Task: estimate the r2SCAN+rVV10 result for sodium hexahydroxostannate(IV) (R-3).
Answer: E_exf per unit area 30.5 meV Å⁻²

Q: What does r2SCAN+rVV10 give for C9H9NNaO7PS (P-1)?
A: The E_exf per unit area is 13.6 meV Å⁻², the per-atom exfoliation energy is 17 meV/atom, the monolayer IP is 5.24 eV and the electron affinity of the monolayer is 3.02 eV.